DFT results

ordered WSe1.5Te0.5 (space group P-6m2) by rVV10 -> wavenumber of the lowest-lying optical phonon at the Brillouin zone centre (negative if imaginary) 14.16 cm-1
C2/c ZnSiO3(110) covered by Pm-3m MgPd(110) by r²SCAN+rVV10 -> shortest interatomic distance across the interface 2.01 angstrom, interface dipole potential -1.04 eV
C10H8O2 (space group P-1) by r²SCAN+rVV10 -> CBM effective mass 4.60 m_0
intermetallic FePt2Zn (space group I4/mmm) by r²SCAN with spin–orbit coupling -> MAE density -13.1 MJ/m³, magnetocrystalline anisotropy energy -4.6 meV per magnetic atom, magnetic polarization J (spin only) 0.82 T
Ca2NiRhSn2 (space group Pmc21) by r2SCAN meta-GGA -> bulk modulus 75 GPa
Br1 H3 Pb1 (space group Cmc21), under 2.5 GPa pressure by rVV10 (remark: doubtful) -> direction-averaged hole mass mh (harmonic mean) 0.792 m_0
C9H9Cl2NO (space group P-1) by r²SCAN+rVV10 -> ΔE_hull 299 meV atom⁻¹, cohesive energy Ec 4.72 eV per atom, density 1.53 g/cc
intermetallic Sc2OsPt (space group Fm-3m) by r2SCAN meta-GGA -> minimum Sc–Os interatomic distance 2.80 angstrom, minimum Sc–Pt interatomic distance 2.80 angstrom
Sr2Ni6Sn (space group C2/m), -1% uniaxial strain along [100] by DFT (PBEsol) -> DOS near EF (about ±0.2 eV) 0.859 states/eV per atom, strain-induced change in total energy 0.335 meV atom⁻¹, stress along the uniaxial loading direction (positive for tension) -0.751 GPa
MoWO6 (space group P1) by CHGNet 0.3.0 (machine-learned potential) (remark: doubtful) -> maximum zone-centre vibrational frequency of the computational cell 1017 cm-1, mixing enthalpy with respect to Cc MoO3 and Cc WO3 5.235 meV atom⁻¹
intermetallic Ca2Ni2Au (space group Immm) by r2SCAN meta-GGA -> product of resistivity and electron mean free path along the least favourable axis 23.3 ×10⁻¹⁶ Ω m²
alpha-Bi2O3 (space group P21/c), temperature: 100, grain: 2 by Boltzmann equation in r²SCAN+rVV10 -> direction-averaged lattice contribution to the thermal conductivity at 100 K from Boltzmann transport theory at the r2SCAN level 6.55 W m-1 K-1, worst-direction phonon thermal conductivity kph at 100 K (Boltzmann transport, r2SCAN) 5.09 W m-1 K-1, lattice thermal conductivity anisotropy ratio κ_max/κ_min at 100 K (BTE, r2SCAN) 1.57, mean relative phonon linewidth at 100 K (BTE, r2SCAN) 0.88 %, relative coherence contribution to the lattice thermal conductivity at 100 K (BTE, r2SCAN) 1.71 %, direction-averaged κL (r2SCAN, phonon BTE, 100 K, grain size 2 nm) 0.623 W m-1 K-1
Li4 O7 P2 (space group P-1) by r2SCAN meta-GGA -> cv at 298 K 1.03 J g⁻¹ K⁻¹
lanthanum cobalt silicide (LaCoSi) (space group P4/nmm) by r²SCAN+rVV10 -> percent change in lattice parameter a per 1% change in volume 0.10, percent c-axis strain at 1% volumetric strain 0.81
Zn5CuSiO8 (space group Immm) by r2SCAN meta-GGA -> density 6.020 g/cc, avg. NN distance rNN 1.936 angstrom, lattice parameter along the a axis 5.770 angstrom, b-axis length 6.001 angstrom, c-axis length 8.707 angstrom, mean distance between the copper site and the 6 closest atoms 2.132 angstrom
manganese gallium tin carbide (Mn6GaSnC2) (space group P4/mmm) by r2SCAN meta-GGA -> net magnetization 0.003 T, spin polarization ratio at the Fermi level -3 %